Ti-Ru-Al compound TiRuAl5 [P4/mmm]
functional: GGA-PBEsol
remark: without LO-TO splitting
highest-frequency Γ mode without LO–TO splitting: 381 cm-1

SnGe7SeTe7 [Cm]
functional: PET-OMat-S (machine-learned potential)
remark: without LO-TO splitting
highest-frequency Γ mode without LO–TO splitting: 178 cm-1

RbSrCaO6I [R3], pressurized to 2.5 GPa
functional: GGA-PBEsol
remark: without LO-TO splitting
highest-frequency Γ mode without LO–TO splitting: 718 cm-1

Bi-Cu-Sn compound BiCu2Sn4 [R-3m]
functional: r²SCAN
remark: without LO-TO splitting
highest-frequency Γ mode without LO–TO splitting: 158 cm-1

HPbSeCl [C2/m], +3% (001) biaxial strain
functional: rVV10
remark: without LO-TO splitting
highest-frequency Γ mode without LO–TO splitting: 2256 cm-1

Gd-Pb compound Gd5Pb3 [P6_3/mcm]
functional: r²SCAN
remark: without LO-TO splitting
highest-frequency Γ mode without LO–TO splitting: 145 cm-1

Ag-Al compound Ag2Al [P2_1/m]
functional: HISS
remark: without LO-TO splitting
highest-frequency Γ mode without LO–TO splitting: 260 cm-1

NaHg2GaS4 (sodium mercury gallium sulfide) [I-42m]
functional: GGA-PBEsol
remark: without LO-TO splitting
highest-frequency Γ mode without LO–TO splitting: 356 cm-1